r²SCAN gives a random alloy of CuIn0.5B0.5S2 (space group I-42d) a mixing enthalpy of 69.8 meV per atom, an alloy interaction parameter of 1.116 eV per shared site, a mass density of 4.54 g cm⁻³ and a deviation from Vegard's law, (V − V_Vegard)/V_Vegard of 0.1 %.

r²SCAN+U gives a substitutionally disordered alloy of Ni₀.₃₇₅Cu₀.₆₂₅WO₄ (space group P2/c, monoclinic) a mixing enthalpy of 8.0 meV per atom, an alloy interaction parameter of 0.205 eV per shared site, a mass density of 7.88 g cm⁻³ and a deviation from Vegard's law, (V − V_Vegard)/V_Vegard of -0.9 %.